1. monoclinic Pb3GeO5 [P21], (1 0 1) facet: band alignment in G0W0 (on r²SCAN's bands) surface G₀W₀ ionisation potential (IP) 6.43 eV, E_vac − E_CBM (G0W0, most stable face) 2.62 eV
2. orthorhombic CsHgScTe3 [Cmcm], (0 1 0) facet: band alignment in G0W0 (on r²SCAN's bands) (remark: about 1.8 eV more on a face of like energy) surface G₀W₀ ionisation potential (IP) 3.21 eV, E_vac − E_CBM (G0W0, most stable face) 1.31 eV